When ordered Hg₀.₂Zn₀.₈S₀.₆Te₀.₄ (No. 44) is calculated with r2SCAN meta-GGA, the conventional cell volume is 482.8 Å³, the number of atoms in the cell is 20 and the volume per atom is 24.14 Å³.
When CuI₂O₆ (No. 4) is calculated with r²SCAN+U, the conventional cell volume is 264.4 Å³ and the number of atoms in the cell is 18.
When SbTe₂ (No. 164) is calculated with r²SCAN+D4, the conventional cell volume is 96.42 Å³ and the number of atoms in the cell is 3.
When B2 LaAg is calculated with PET-MAD-S 1.6 (machine-learned potential), the conventional cell volume is 54.69 Å³ and the number of atoms in the cell is 2.